DFT results

r²SCAN+U gives rhombohedral PdFe₃Cu₂O₈ [R3̄m] an energy above hull of 94 meV/atom, a states at Fermi level of 0.54 per eV per atom, an unenhanced Sommerfeld coefficient of 17.8 mJ/(mol K²) and a density of 5.80 g/cm³. r²SCAN+rVV10 predicts that cubic Bi₁₂Ni₄Ba [Im3̄] has an energy above hull of 9 meV/atom, a cohesive energy of 3.22 eV/atom, a states at Fermi level of 0.62 per eV per atom, an unenhanced Sommerfeld coefficient of 24.8 mJ/(mol K²), a density of 10.63 g/cm³ and a formation energy with spin-orbit coupling of -0.097 eV/atom. DFT (r2SCAN) predicts that Pd3Ag3Au2 [Immm] has an energy above hull of 16 meV/atom, a cohesive energy of 3.57 eV/atom, a states at Fermi level of 0.27 per eV per atom, an unenhanced Sommerfeld coefficient of 5.04 mJ/(mol K²), a density of 13.15 g/cm³ and a formation energy with spin-orbit coupling of -0.099 eV/atom. DFT (r2SCAN) gives orthorhombic NiNbB₂ [Pnma] an energy above hull of 11 meV/atom, a cohesive energy of 6.53 eV/atom, a states at Fermi level of 0.43 per eV per atom, an unenhanced Sommerfeld coefficient of 4.04 mJ/(mol K²) and a density of 7.48 g/cm³. DFT (r2SCAN) gives triclinic CuBi₂F₁₁ [P1̄] an energy above hull of 66 meV/atom, a cohesive energy of 3.28 eV/atom, a states at Fermi level of 0.14 per eV per atom, an unenhanced Sommerfeld coefficient of 4.6 mJ/(mol K²), a density of 5.67 g/cm³ and a formation energy with spin-orbit coupling of -1.906 eV/atom. DFT (r2SCAN) predicts that BaIrZnIn2 [P4/mmm] has an energy above hull of 63 meV/atom, a cohesive energy of 3.51 eV/atom, a states at Fermi level of 0.60 per eV per atom, an unenhanced Sommerfeld coefficient of 7.10 mJ/(mol K²), a density of 7.85 g/cm³ and a formation energy with spin-orbit coupling of -0.425 eV/atom. DFT (r2SCAN) gives tetragonal Sn₄AuCr [P4/mcc] an energy above hull of 89 meV/atom, a cohesive energy of 3.29 eV/atom, a states at Fermi level of 0.39 per eV per atom, an unenhanced Sommerfeld coefficient of 5.58 mJ/(mol K²), a density of 8.86 g/cm³ and a formation energy with spin-orbit coupling of 0.040 eV/atom. DFT (r2SCAN) predicts that cubic Ga₄Ni₄La₃ [I4̄3m] has an energy above hull of 23 meV/atom, a cohesive energy of 4.37 eV/atom, a states at Fermi level of 0.57 per eV per atom, an unenhanced Sommerfeld coefficient of 14.6 mJ/(mol K²) and a density of 7.41 g/cm³.